Compound & Symmetry & Theory & Result \\
\hline
tetragonal tantalum titanium oxide (TaTiO₄) & P4̄2₁m & PBEsol & conventional cell volume (12 atoms) 133.8 Å³; volume per atom 11.15 Å³ \\
monoclinic Ca₂In₄S₅O₃ & Cm & r2SCAN & volume of the unit cell 544.4 Å³; number of atoms in the cell 28 \\
Mn2IrPd & P4/mmm & PBE & unit cell volume 56.42 Å³; number of atoms in the cell 4; volume per atom 14.10 Å³ \\
tetragonal lead iron chromium oxide (PbFeCr₄O₈) & I4̄m2 & PBE+U & volume of the conventional unit cell 341.6 Å³; number of formula units Z 2 \\
rhombohedral thallium cadmium oxide (TlCd₄O₅) & R3̄m & r2SCAN & unit-cell volume (hexagonal axes, 30 atoms) 408.6 Å³ \\
rhombohedral ordered GeS₀.₂₅Te₀.₇₅ & R3m & HSE06 & unit cell volume (hexagonal axes) 632.8 Å³; number of atoms in the cell 24; volume per atom 26.37 Å³ \\
monoclinic magnesium zirconium selenide (MgZrSe₃) & P2₁/m & r2SCAN+rVV10 & volume of the unit cell (80 atoms) 1910 Å³ \\
hexagonal Mg₃Rh intermetallic & P6₃cm & r2SCAN & cell volume V (Z = 6) 442.6 Å³ \\
ZnIn2Bi & R3m & r2SCAN+rVV10 & conventional cell volume (hexagonal axes, 12 atoms) 312.0 Å³; volume per atom 26.00 Å³ \\
tetragonal V₅RhIn₂ intermetallic & P4̄m2 & r2SCAN & cell volume V (8 atoms) 120.3 Å³; volume per atom 15.03 Å³ \\
monoclinic Ba₇Sb₄O & C2/m & PBEsol & conventional cell volume (Z = 2) 979.5 Å³ \\
tetragonal Ag₃Au₅ intermetallic & I4/mmm & PBEsol & unit cell volume 269.0 Å³; number of formula units Z 2 \\
monoclinic Pu₂Cl₃F₂ & C2/m & r2SCAN+U & unit-cell volume (Z = 2) 330.0 Å³ \\
tetragonal CrNi₂ intermetallic & I4/mmm & r2SCAN & unit cell volume 63.69 Å³; number of formula units Z 2; volume per atom 10.61 Å³ \\
VMoC & P3m1 & r2SCAN & conventional cell volume 34.86 Å³; number of atoms in the cell 3; volume per atom 11.62 Å³ \\
ScAlO3 perovskite & Pnma & HSE06 & unit cell volume (20 atoms) 185.0 Å³; volume per atom 9.250 Å³ \\
KGaSb4 & Pnma & r2SCAN+rVV10 & unit cell volume 778.6 Å³; number of atoms in the cell 24 \\
orthorhombic tantalum titanium silicide (TaTiSi₂) & Pmn2₁ & PET-MAD-S 1.6 (machine-learned potential) & unit cell volume 118.4 Å³; number of formula units Z 2 \\
monoclinic Al₂Si₂O₅(OH)₄ & Cc & r2SCAN+rVV10 & unit cell volume 645.3 Å³; number of formula units Z 4 \\
triclinic C₁₈H₁₂Br₄ & P1̄ & HSE06+D3 & conventional cell volume (34 atoms) 446.8 Å³ \\
tetragonal Cs₂Rb₂OI₂ & I4/mmm & SevenNet-0 (machine-learned potential) & unit-cell volume (Z = 2) 623.7 Å³; volume per atom 44.55 Å³ \\
tetragonal scandium manganese rhodium boride (Sc₂MnRh₅B₂) & P4/mbm & PBE & unit cell volume 268.6 Å³; number of atoms in the cell 20 \\
cubic Al₄PAs₃ & P4̄3m & PET-OMat-S (machine-learned potential) & conventional cell volume 182.7 Å³; number of formula units Z 1 \\
cubic hafnium iridium germanide (Hf₄Ir₇Ge₆) & Im3̄m & r2SCAN & unit cell volume (34 atoms) 541.3 Å³ \\
Cu3Br2Cl & Imm2 & r2SCAN+rVV10 & unit-cell volume (Z = 2) 252.0 Å³; volume per atom 21.00 Å³ \\
trigonal platinum nickel germanide (Pt₂Ni₃Ge₄) & P3m1 & r2SCAN & unit cell volume (9 atoms) 132.3 Å³ \\
cubic PtAu₃Al₈ intermetallic & Pm3̄m & PET-MAD-S 1.6 (machine-learned potential) & unit cell volume (12 atoms) 215.9 Å³ \\
orthorhombic ScH₂(BH₄) & Pban & PBE & volume of the conventional unit cell (Z = 2) 116.3 Å³ \\
orthorhombic hafnium copper oxide (Hf₃CuO) & Cmcm & r2SCAN+rVV10 & volume of the conventional unit cell (Z = 4) 311.8 Å³ \\
tetragonal Ta₄Re intermetallic & I4/m & r2SCAN & unit cell volume (10 atoms) 173.0 Å³ \\
tetragonal gallium tantalum oxide (GaTaO₄) & I4₁md & PBEsol & volume of the unit cell 260.8 Å³; number of formula units Z 4; volume per atom 10.86 Å³ \\
hexagonal SrRh₂ intermetallic & P6₃/mmc & r2SCAN & cell volume V (Z = 4) 227.3 Å³ \\